{"formula": "LiVSeS", "sg": "P-3m1, no. 164", "xc": "r2SCAN meta-GGA", "basal-plane hole effective mass [m_0]": 2.3, "c-axis hole mass m_h,c [m_0]": 44}
{"formula": "Fm-3m Cu(110) on Pmn21 Cu2ZnSiS4(010)", "xc": "r2SCAN+rVV10 with HSE06 band edges", "remark": "this method failed a lab check: a barrier's change between two metals on one substrate", "n-SBH [eV]": 1.78, "p-SBH [eV]": 0.924}